{"formula": "SrGa6", "sg": "P4/nbm, tetragonal", "xc": "r2SCAN", "remark": "doubtful", "unit-cell volume [Å³]": 292.4, "number of formula units Z": 2}
{"formula": "zinc pyroarsenate", "sg": "C2/m, monoclinic", "xc": "r2SCAN", "unit-cell volume (Z = 2) [Å³]": 262.7, "volume per atom [Å³]": 11.94}
{"formula": "Fe2GaCrO6", "sg": "Cm", "xc": "r2SCAN+U", "unit-cell volume (Z = 2) [Å³]": 217.4, "volume per atom [Å³]": 10.87}
{"formula": "Hg2Zn3(CN)4Cl2", "sg": "Cm", "xc": "r2SCAN+rVV10", "unit-cell volume [Å³]": 787.8, "number of atoms in the cell": 30}
{"formula": "ScInN2", "sg": "C2/m", "xc": "r2SCAN+D3(BJ)", "unit-cell volume (16 atoms) [Å³]": 190.2}
{"formula": "GaAlN2", "sg": "P3m1, trigonal", "xc": "SCAN", "unit-cell volume [Å³]": 43.52, "number of formula units Z": 1}
{"formula": "Ba2P", "sg": "Fd-3m, cubic", "xc": "r2SCAN+rVV10", "unit-cell volume (48 atoms) [Å³]": 2348}
{"formula": "ordered In0.875Ga0.125P0.625Sb0.375", "sg": "R3m, rhombohedral", "xc": "r2SCAN+SOC", "unit-cell volume (hexagonal axes, 48 atoms) [Å³]": 1360}
{"formula": "ordered Cd0.5Hg0.5Se0.5Te0.5", "sg": "Pmm2, orthorhombic", "xc": "Stillinger-Weber (force field)", "unit-cell volume (4 atoms) [Å³]": 123.1}
{"formula": "BiAlO3", "sg": "Pcca, orthorhombic", "xc": "HSE06", "unit-cell volume [Å³]": 267.4, "number of formula units Z": 4}
{"formula": "TiRu3P2", "sg": "Pmc2_1, orthorhombic", "xc": "r2SCAN", "unit-cell volume [Å³]": 160.7, "number of atoms in the cell": 12, "volume per atom [Å³]": 13.39}
{"formula": "Na2CdGe2Se6", "sg": "Cc, monoclinic", "xc": "BLYP", "remark": "it relaxed far from the starting structure", "unit-cell volume [Å³]": 1429, "number of atoms in the cell": 44, "volume per atom [Å³]": 32.48}
{"formula": "SrPbS2", "sg": "R-3m, rhombohedral", "xc": "PBEsol", "unit-cell volume (hexagonal axes) [Å³]": 316.3, "number of atoms in the cell": 12, "volume per atom [Å³]": 26.36}
{"formula": "MgAg2SnSSe3", "sg": "Cm, monoclinic", "xc": "PBEsol", "unit-cell volume [Å³]": 412.7, "number of atoms in the cell": 16}
{"formula": "Co2LiSi", "sg": "Fm-3m, cubic", "xc": "r2SCAN", "unit-cell volume [Å³]": 158.2, "number of formula units Z": 4, "volume per atom [Å³]": 9.889}
{"formula": "RbAgHgTe2", "sg": "I-4m2, tetragonal", "xc": "HSE06", "unit-cell volume [Å³]": 331.7, "number of formula units Z": 2}
{"formula": "LiCo2AlO4", "sg": "Pmn2_1, orthorhombic", "xc": "r2SCAN+U", "unit-cell volume (Z = 2) [Å³]": 176.3}
{"formula": "Zr4SiN5", "sg": "R-3m", "xc": "PBEsol", "unit-cell volume (hexagonal axes, 30 atoms) [Å³]": 331.3, "volume per atom [Å³]": 11.04}
{"formula": "RbLiCu2S3", "sg": "Ama2", "xc": "r2SCAN", "unit-cell volume [Å³]": 559.7, "number of formula units Z": 4}
{"formula": "AuInTe2", "sg": "R3m, rhombohedral", "xc": "PBEsol", "unit-cell volume (hexagonal axes, Z = 3) [Å³]": 394.8}
{"formula": "ordered AgZnIn0.25Ga0.75", "sg": "P3m1, trigonal", "xc": "PBEsol", "unit-cell volume [Å³]": 198.9, "number of atoms in the cell": 12, "volume per atom [Å³]": 16.57}
{"formula": "Cs3BiCl6", "sg": "Fm-3m", "xc": "MACE-MPA-0 (machine-learned potential)", "unit-cell volume [Å³]": 1714, "number of atoms in the cell": 40}
{"formula": "CuCdZn4O6", "sg": "R3, rhombohedral", "xc": "CHGNet 0.3.0 (machine-learned potential)", "unit-cell volume (hexagonal axes, 36 atoms) [Å³]": 469.4, "volume per atom [Å³]": 13.04}
{"formula": "lithium monoboride", "sg": "P6_3/mmc, hexagonal", "xc": "PBE", "unit-cell volume (4 atoms) [Å³]": 43.33}
{"formula": "lithium bismuthate", "sg": "R-3, rhombohedral", "xc": "optB88-vdW", "unit-cell volume (hexagonal axes, Z = 6) [Å³]": 391.8, "volume per atom [Å³]": 13.06}
{"formula": "perovskite potassium magnesium fluoride", "sg": "Pm-3m, cubic", "xc": "PBE+D3", "unit-cell volume (Z = 1) [Å³]": 64.80}
{"formula": "C12H8F2N2", "sg": "P2_1/c, monoclinic", "xc": "r2SCAN+rVV10", "unit-cell volume (48 atoms) [Å³]": 459.4, "volume per atom [Å³]": 9.570}
{"formula": "Fe2Co3Ni", "sg": "P4mm", "xc": "EAM (force field)", "unit-cell volume [Å³]": 67.62, "number of atoms in the cell": 6}
{"formula": "GeRuTe", "sg": "Pmn21", "xc": "optB86b-vdW", "unit-cell volume [Å³]": 117.4, "number of atoms in the cell": 6, "volume per atom [Å³]": 19.57}
{"formula": "Ti2CBr2", "sg": "R-3m, rhombohedral", "xc": "r2SCAN+D3", "unit-cell volume (hexagonal axes) [Å³]": 256.4, "number of formula units Z": 3, "volume per atom [Å³]": 17.09}
{"formula": "Cs2SO4", "sg": "P63mc", "xc": "r2SCAN+rVV10", "unit-cell volume (14 atoms) [Å³]": 280.6}
{"formula": "TaTiRu2", "sg": "Pmma, orthorhombic", "xc": "MACE-MPA-0 (machine-learned potential)", "unit-cell volume (Z = 2) [Å³]": 121.4, "volume per atom [Å³]": 15.17}